Computed values

Calculations on cubic Ru7Cu in Fm-3m, #225 with WC (remark: doubtful) yield a N(E) within ~0.2 eV of E_F of 1.348 states/eV per atom.
Calculations on orthorhombic Ru3B in Cmcm, #63 with DFT-HSE06 yield a N(E) within ~0.2 eV of E_F of 0.584 states/eV per atom.
With DFT-r2SCAN, we obtain for the (110) surface of Sc3Ir2Ga4 in C2/m (7.8 Å film) a N(E) within ~0.2 eV of E_F of 0.613 states/eV per atom.
With DFT (LDA), we obtain for RhIn2 in Fm-3m a N(E) within ~0.2 eV of E_F of 0.502 states/eV per atom and a mean Fermi velocity ⟨v_F⟩ of 8.643 10⁵ m/s.
With DFT-HSE06, we obtain for monoclinic WP4 in C2/c, #15 a N(E) within ~0.2 eV of E_F of 0.041 states/eV per atom.
With DFT-PBEsol, we obtain for monoclinic Ta7W in C2/m, #12 (shear strain of +2.25% between the [010] and [001] directions) a N(E) within ~0.2 eV of E_F of 1.113 states/eV per atom, a strain energy of 1.837 meV atom⁻¹ and a shear component of the stress tensor of 1.624 GPa.
Calculations on tetragonal ZrMo2N in P4/nmm, #129 with LDA+SOC yield a N(E) within ~0.2 eV of E_F of 0.543 states/eV per atom.
Calculations on hexagonal Ga2GeN in P6_3/mmc, #194 with DFT-r2SCAN yield a N(E) within ~0.2 eV of E_F of 0.319 states/eV per atom.
Calculations on a (100) surface slab of Zr2ZnIn (~11 Å thick ({110} of the parent tetragonal lattice)) with DFT-r2SCAN yield a N(E) within ~0.2 eV of E_F of 0.912 states/eV per atom.
Calculations on hexagonal HfCuNiAl in P6_3mc, #186 with DFT-HSE06 yield a N(E) within ~0.2 eV of E_F of 0.421 states/eV per atom.
With WC, we obtain for tetragonal LaPd6As in P4/mmm, #123 a N(E) within ~0.2 eV of E_F of 0.449 states/eV per atom.
With DFT-r2SCAN, we obtain for trigonal RuTi2O6 in P312, #149 ((0001) in-plane biaxial strain of -0.75%) a N(E) within ~0.2 eV of E_F of 0.289 states/eV per atom, a degree of spin polarisation around E_F of -99.79 %, a maximum atom-resolved spin moment of 1.354 Bohr magnetons, a strain energy of 1.434 meV atom⁻¹ and an average in-plane normal stress (+ tensile, − compressive) of -2.781 GPa.
With optB88-vdW, we obtain for In2PSb in P-4m2 (at 3 GPa) a N(E) within ~0.2 eV of E_F of 0.389 states/eV per atom and a mean Fermi velocity ⟨v_F⟩ of 9.746 10⁵ m/s.
Calculations on V2MoS5Te in P3m1 (on the lattice of W2MoS5Te) with rVV10 yield a N(E) within ~0.2 eV of E_F of 0.390 states/eV per atom, a degree of spin polarisation around E_F of -56.82 % and a maximum atom-resolved spin moment of 0.757 Bohr magnetons.
With MS0, we obtain for cubic LaAu4Sn in F-43m, #216 a N(E) within ~0.2 eV of E_F of 0.368 states/eV per atom.
With HISS+SOC, we obtain for Ta4Ga3Al in Pmm2 a N(E) within ~0.2 eV of E_F of 0.142 states/eV per atom.
Calculations on tetragonal PtTi4Al5 in P4/m, #83 (lattice fixed to that of PtNi4Al5) with DFT (LDA) yield a N(E) within ~0.2 eV of E_F of 0.515 states/eV per atom.
Calculations on monoclinic Ni3As2Te2 in C2/m, #12 with WC (remark: doubtful: the average over energy may be far from the value at the Fermi level itself, and can even change the other way) yield a N(E) within ~0.2 eV of E_F of 0.568 states/eV per atom.
Calculations on CrB-type YGe ((001) in-plane biaxial strain of +1.6%) with HSEsol yield a N(E) within ~0.2 eV of E_F of 0.379 states/eV per atom, a mean Fermi velocity ⟨v_F⟩ of 5.841 10⁵ m/s, a strain energy of 7.168 meV atom⁻¹ and an average in-plane normal stress (+ tensile, − compressive) of 3.014 GPa.
With AM05, we obtain for tetragonal Hf2Au3Li in P4mm, #99 a N(E) within ~0.2 eV of E_F of 0.560 states/eV per atom.
With DFT-HSE06, we obtain for Rh2NiAl4 in R-3m (-4.5% biaxial strain in the (0001) plane) a N(E) within ~0.2 eV of E_F of 0.206 states/eV per atom, a strain energy of 61.63 meV atom⁻¹ and an average in-plane normal stress (+ tensile, − compressive) of -15.54 GPa.
With DFT-r2SCAN, we obtain for tetragonal TaAs2 in P4/nmm, #129 a N(E) within ~0.2 eV of E_F of 0.337 states/eV per atom, a Drude ħω_p (rms average over x, y and z) of 4.775 eV, an ab-plane unscreened plasma frequency of 5.505 eV, an unscreened plasma frequency along c of 2.792 eV, a directionally averaged resistivity–mean free path product of 15.79 10⁻¹⁶ Ω m² and an in-plane ρλ product of 12.58 10⁻¹⁶ Ω m².
Calculations on cubic Sc3CrN in Pm-3m, #221 with MS2 (remark: not the ground state) yield a N(E) within ~0.2 eV of E_F of 0.634 states/eV per atom, a degree of spin polarisation around E_F of -19.07 % and a maximum atom-resolved spin moment of 3.935 Bohr magnetons.
With DFT-HSE06, we obtain for hexagonal Zn3In in P6_3/mmc, #194 a N(E) within ~0.2 eV of E_F of 0.260 states/eV per atom.
With DFT-PBEsol, we obtain for Y2Pt6Al in C2/m (-1.5% biaxial strain in the (001) plane) a N(E) within ~0.2 eV of E_F of 0.458 states/eV per atom, a strain energy of 8.179 meV atom⁻¹ and an average in-plane normal stress (+ tensile, − compressive) of -5.090 GPa.
Calculations on Ti2AlC MAX phase in P6_3/mmc, #194 (+2% [0001] uniaxial strain, lateral dimensions fixed) with DFT-HSE06 yield a N(E) within ~0.2 eV of E_F of 0.240 states/eV per atom, a strain energy of 5.236 meV atom⁻¹ and a uniaxial tensile stress (negative in compression) of 5.868 GPa.
With r2SCAN+SOC, we obtain for a (100) slab of tetragonal CaTi2Ir2 in I4/mmm, #139 (slab thickness = 8.4 Å) a N(E) within ~0.2 eV of E_F of 0.810 states/eV per atom.
With DFT-r2SCAN, we obtain for TiCu4 in I4/m a N(E) within ~0.2 eV of E_F of 0.484 states/eV per atom.
With r2SCAN+rVV10, we obtain for hexagonal Nb2AlN in P6_3/mmc, #194 a N(E) within ~0.2 eV of E_F of 0.266 states/eV per atom.
Calculations on Ti3Pt2PdCu2Al in Amm2 with DFT (LDA) yield a N(E) within ~0.2 eV of E_F of 0.939 states/eV per atom.
Calculations on monoclinic Sr2Fe2CP2 in C2/m, #12 with DFT-r2SCAN yield a N(E) within ~0.2 eV of E_F of 0.530 states/eV per atom.
With DFT-HSE06, we obtain for orthorhombic NiB in Cmcm, #63 a N(E) within ~0.2 eV of E_F of 0.190 states/eV per atom and a mean Fermi velocity ⟨v_F⟩ of 6.696 10⁵ m/s.